- tetragonal Al3Ir2Mn [P4/mmm]: DFT (r2SCAN) E_f -0.78 eV per atom
- tetragonal Ga2Co2Ca [I4/mmm]: DFT (PBEsol) E_f -0.27 eV per atom
- triclinic MnLiNaI3Br [P1]: PET-OMat-S (machine-learned potential) E_f -1.11 eV per atom
- hexagonal Sn2Hf [P6222]: DFT (r2SCAN) E_f -0.26 eV per atom
- monoclinic AuK5Cl4 [C2/m]: DFT (PBEsol) E_f -1.58 eV per atom
- monoclinic Ga2Zn5Au [Cm]: DFT (r2SCAN) E_f -0.02 eV per atom
- Co0.75Ni0.25TiO3 [R-3], random mixed crystal: r2SCAN+U E_f -2.50 eV per atom
- triclinic CsI2Cl5 [P-1]: r2SCAN+rVV10 E_f -0.86 eV per atom